PET-OMat-S (machine-learned potential) predicts that Fe5Pd4Pt in #123 has a unit-cell volume (Z = 1) of 138.3 Å³.
MACE-MPA-0 (machine-learned potential) predicts that LiSbTi2O6 in R3 has a unit cell volume (hexagonal axes) of 356.8 Å³ and a number of atoms in the cell of 30.
MACE-MPA-0 (machine-learned potential) predicts that CuGaSn2O6 in #146 has a conventional cell volume (hexagonal axes) of 352.7 Å³, a number of atoms in the cell of 30 and a volume per atom of 11.76 Å³.
SevenNet-l3i5 (machine-learned potential) predicts that BaVF6 in #166 has a volume of the conventional unit cell (hexagonal axes, Z = 3) of 357.8 Å³.
SevenNet-0+D3(BJ) (machine-learned potential) gives Sr2Zr3O8 in #12 a unit-cell volume (Z = 2) of 403.5 Å³.
DFT-HSE06 predicts that CaZn2N2 in #164 has a cell volume V (5 atoms) of 61.65 Å³.
r²SCAN+rVV10 gives Ba6RhPd in #12 a volume of the conventional unit cell (16 atoms) of 768.5 Å³.
AM05 predicts that ScAuGe in #186 has a unit cell volume (Z = 2) of 109.1 Å³.